Crystal  Symmetry  Theory  Nearest neighbours (Co–Ge) [Å]  Nearest neighbours (Ce–Co) [Å]
tetragonal CeCo2Ge2  I4/mmm, no. 139  DFT (r2SCAN)  2.34  3.18